When hafnium(IV) chloride (C2/c) is calculated with r2SCAN+rVV10, the electric field gradient (EFG) Vzz at hafnium nuclei is -9.29 ×10²¹ V/m², the hafnium electric field gradient (EFG) asymmetry parameter is 0.26, the Hf NQCC (absolute value) is 757 MHz and the position of the highest-frequency peak in the hafnium NQR spectrum is 161 MHz.

When CuMn₃Cr₈S₁₆ (R3m) is calculated with HSE, the calculated single-spin-channel band gap is 2.64 eV.